NbLiTe2 (No. 194) / r²SCAN / bulk modulus: 53 GPa / shear modulus: 35 GPa / Young's modulus: 86 GPa
Ni2YGe2 (No. 139) / r²SCAN / bulk modulus: 130 GPa / shear modulus: 55 GPa / Young's modulus: 145 GPa
InLi4 (No. 166) / r²SCAN / bulk modulus: 22 GPa / shear modulus: 14 GPa / Young's modulus: 36 GPa